Cd3Al3Sb3S2O (space group Cm); MACE-MPA-0 (machine-learned potential); Voigt–Reuss–Hill shear modulus: 16.09 GPa; Hill-averaged Young's modulus: 43.54 GPa; Γ-point frequency of the computational cell's topmost phonon branch: 620.3 cm⁻¹; mixing enthalpy with respect to R3m CdAlSbS and R3m CdAlSbO: 5.062 meV atom⁻¹; Poisson's ratio (Hill): 0.353; polycrystalline longitudinal sound velocity: 3.923 km/s
TiNi4P2 (space group P42/mnm), Te substituting for P, 1 in 8; GGA-PBEsol; substitution energy: 2.61 eV
BiInHgSe (space group No. 160); HSE06; electronic DOS in a window of about ±0.2 eV centered on the Fermi energy: 0.043 states/eV per atom
Ir2PtNaO6 (space group No. 65), spin-orbit: if heavy; Ziman's formula (on r2SCAN's electron-phonon coupling, with PBEsol's spin-orbit correction); d ln ρe-ph/dT at T = 300 K (r2SCAN, SOC-corrected where applicable): 0.475 % per K
CoPd4Zn5 (space group P4/mmm); r²SCAN; electronic DOS at the Fermi energy: 0.33 per eV per atom
In2Cu2SeS3 (space group No. 5), T = 300 K; r²SCAN; 100 × F_cubic/F_harmonic at classical thermal displacements: 23; 100 × τ_4ph⁻¹/τ_total⁻¹ for heat-carrying modes: 17; percentage of lattice thermal conductivity from wave-like tunnelling: 2
Fe9HfSc2 (space group No. 166); r²SCAN; elastic constant C11: 240 GPa; elastic constant C12: 82.9 GPa; elastic constant C13: 78.1 GPa; elastic constant C33: 259 GPa; elastic constant C44: 67.3 GPa; elastic constant C14: 7.7 GPa
amorphous Ga0.29Ge0.29In0.29Zn0.13O1.58; r2SCAN+rVV10 (remark: a learned potential made the glass); harmonic specific heat at 500 K: 0.526 J/g·K; harmonic specific heat at 600 K: 0.544 J/g·K
LaZnGa2Ge (space group I4mm); PET-OMat-S (machine-learned potential); mean atomic volume: 20.7 Å3/atom
MgRuO4 (space group P21/c), at 300 K; r²SCAN; median phonon mean free path for heat conduction: 17 nm; median speed of heat-carrying phonons: 3.9 km/s; median lifetime of the phonons responsible for heat conduction: 3.9 ps
Ni3Fe2Hf (space group No. 44); PET-OMat-S (machine-learned potential); mean atomic volume: 12.8 Å3/atom
Fe2Ni2SrO7 (space group No. 139); r2SCAN+U; NN Fe–O separation: 1.84 Å; NN Ni–O separation: 2.00 Å; NN Sr–O separation: 2.79 Å